1. Dy5Ga3 (I4/mcm): DFT-r2SCAN Ga–Ga nearest-neighbor distance 2.60 Å, nearest-neighbour Dy–Ga distance 3.02 Å
2. amorphous 29.8In<sub>2</sub>O<sub>3</sub>–22.9Ga<sub>2</sub>O<sub>3</sub>–29ZnO–18.3SnO<sub>2</sub> (mol%): r²SCAN+rVV10 (remark: a learned potential made the glass) electronic dielectric constant 4.17, static dielectric constant (electronic + ionic) 14.8
3. Y2Pd6B (R-3m): DFT-r2SCAN lightness (L*) 77, a* (CIELAB colour) 0.00, CIELAB b* (+ yellow, − blue) 2, CIELAB chroma C* 2
4. Ca<sub>6</sub>MgIn (I4/mmm): DFT-r2SCAN DOS(E<sub>F</sub>) 0.77 per eV per atom
5. silver metaborate (C2/c): r²SCAN+rVV10 calculated band gap 2.0 eV
6. LaFe<sub>2</sub>SbO<sub>6</sub> (Cmc2<sub>1</sub>): r²SCAN+U magnetization M 0.0 μB/atom
7. C<sub>2</sub>H<sub>6</sub>MnO<sub>6</sub>P<sub>2</sub> (P-1): r²SCAN+rVV10 average phonon frequency of the Mn atoms 184 cm-1, average phonon frequency of the H atoms 1640 cm-1, average phonon frequency of the C atoms 794 cm-1, average phonon frequency of the P atoms 610 cm-1, average phonon frequency of the O atoms 491 cm-1
8. Hf<sub>4</sub>ZrS<sub>5</sub>Se<sub>5</sub> (P3m1): r²SCANh calculated band gap 1.1 eV
9. Ba<sub>6</sub>RhAs<sub>2</sub>I<sub>3</sub> (C2/m): r²SCAN+rVV10 shifted to the HSE06 gap refractive index extrapolated to infinite wavelength 2.64, ε<sub>inf</sub> 6.95, n at 589 nm 3.62, Δn(λ → ∞) 0.093, birefringence Δn at 589 nm 0.428, absorption threshold for vertical transitions at α = 1 μm⁻¹ 2.01 eV
10. Ge2Sb2S5 (P-3m1), holes: HSE06 + spin-orbit coupling peak relaxation-time-normalized power factor at 300 K 6.6 ×10¹⁰ W/(m K² s), peak relaxation-time-normalized power factor at 600 K 4.1 ×10¹⁰ W/(m K² s), peak relaxation-time-normalized power factor at 900 K 6.4 ×10¹⁰ W/(m K² s)
11. CaCu<sub>4</sub>Si<sub>3</sub>(102) slab (P4/mmm): DFT-r2SCAN vacuum work function 4.1 eV
12. Ca<sub>3</sub>Zn<sub>2</sub>Ge<sub>3</sub> (Cmcm): DFT-r2SCAN cell volume per atom 21 Å³/atom